First-principles data

triclinic F8H2TlU (P-1)
functional: r²SCAN+rVV10 shifted to the HSE06 gap
refractive index at long wavelengths: 1.56
electronic permittivity: 2.43
refractive index at 589 nm: 1.57
birefringence at long wavelengths: 0.061
birefringence at 589 nm: 0.063
Abbe number: 57

SbP3O9 (C2221)
functional: r²SCAN shifted to the HSE06 gap
refractive index at long wavelengths: 1.72
electronic permittivity: 2.97
refractive index at 589 nm: 1.75
birefringence at long wavelengths: 0.033
birefringence at 589 nm: 0.035
Abbe number: 43

monoclinic C3Cs3IO9Pb2 (C2/m)
functional: r²SCAN shifted to the HSE06 gap
refractive index at long wavelengths: 1.76
electronic permittivity: 3.11
refractive index at 589 nm: 1.80
birefringence at long wavelengths: 0.069
birefringence at 589 nm: 0.089
Abbe number: 26

monoclinic PaSe6Tl2Y2 (C2/m)
functional: r²SCAN+rVV10 shifted to the HSE06 gap
refractive index at long wavelengths: 2.41
electronic permittivity: 5.83
refractive index at 589 nm: 2.59
birefringence at long wavelengths: 0.044
birefringence at 589 nm: 0.127
onset of direct absorption at 1 per μm: 2.24 eV

monoclinic Ca3Mn7O24Sr5Ti (Cm)
functional: r²SCAN+U shifted to the HSE06 gap
refractive index at long wavelengths: 2.55
electronic permittivity: 6.50
refractive index at 589 nm: 2.90
birefringence at long wavelengths: 0.016
birefringence at 589 nm: 0.031
onset of direct absorption at 1 per μm: 2.34 eV

CsLaTeCl2 (Cmcm)
functional: r²SCAN+rVV10 shifted to the HSE06 gap
refractive index at long wavelengths: 2.07
electronic permittivity: 4.29
refractive index at 589 nm: 2.20
birefringence at long wavelengths: 0.274
birefringence at 589 nm: 0.386
onset of direct absorption at 1 per μm: 1.88 eV

trigonal Cs2La2S3Te (P3m1)
functional: r²SCAN+rVV10 shifted to the HSE06 gap
refractive index at long wavelengths: 2.25
electronic permittivity: 5.07
refractive index at 589 nm: 2.42
birefringence at long wavelengths: 0.081
birefringence at 589 nm: 0.141
onset of direct absorption at 1 per μm: 2.65 eV

trigonal Ag2Cr2Se6Ti (P-31m)
functional: r²SCAN shifted to the HSE06 gap
refractive index at long wavelengths: 3.60
electronic permittivity: 13.0
refractive index at 589 nm: 3.92
birefringence at long wavelengths: 0.276
birefringence at 589 nm: 0.068
onset of direct absorption at 1 per μm: 1.29 eV

rhombohedral Ag3As2KRb2 (R-3m)
functional: r²SCAN+rVV10 shifted to the HSE06 gap
refractive index at long wavelengths: 2.70
electronic permittivity: 7.31
refractive index at 589 nm: 3.38
birefringence at long wavelengths: 0.063
birefringence at 589 nm: 0.432
onset of direct absorption at 1 per μm: 1.93 eV

tetragonal K2O6PaTa (P4mm)
functional: r²SCAN shifted to the HSE06 gap
refractive index at long wavelengths: 1.95
electronic permittivity: 3.80
refractive index at 589 nm: 1.99
birefringence at long wavelengths: 0.012
birefringence at 589 nm: 0.016
Abbe number: 35

antifluorite Ca2Sn
functional: r²SCAN shifted to the HSE06 gap
refractive index at long wavelengths: 3.17
electronic permittivity: 10.0
refractive index at 589 nm: 3.15
onset of direct absorption at 1 per μm: 1.21 eV
calculated onset above band gap: 0.17 eV
onset of direct absorption at 10 per μm: 1.46 eV

CsDyZnSe3 (Cmcm)
functional: r²SCAN+rVV10 shifted to the HSE06 gap
refractive index at long wavelengths: 2.30
electronic permittivity: 5.28
refractive index at 589 nm: 2.43
birefringence at long wavelengths: 0.117
birefringence at 589 nm: 0.149
Abbe number: 13

YAl3N4 (Cm)
functional: r²SCAN shifted to the HSE06 gap
refractive index at long wavelengths: 2.18
electronic permittivity: 4.76
refractive index at 589 nm: 2.24
birefringence at long wavelengths: 0.069
birefringence at 589 nm: 0.080
Abbe number: 27

hexagonal Al11LaMnO19 (P63mc)
functional: r²SCAN+U shifted to the HSE06 gap
refractive index at long wavelengths: 1.74
electronic permittivity: 3.03
refractive index at 589 nm: 1.75
birefringence at long wavelengths: 0.007
birefringence at 589 nm: 0.007
Abbe number: 76

U2Np3O10 (P-1)
functional: r²SCAN+U shifted to the HSE06 gap
refractive index at long wavelengths: 2.40
electronic permittivity: 5.77
refractive index at 589 nm: 2.99
birefringence at long wavelengths: 0.173
birefringence at 589 nm: 0.846
onset of direct absorption at 1 per μm: 2.00 eV

HfNiPb (F-43m)
functional: r²SCAN shifted to the HSE06 gap
refractive index at long wavelengths: 4.47
electronic permittivity: 20.0
refractive index at 589 nm: 4.74
onset of direct absorption at 1 per μm: 1.52 eV
calculated onset above band gap: 1.24 eV
onset of direct absorption at 10 per μm: 1.57 eV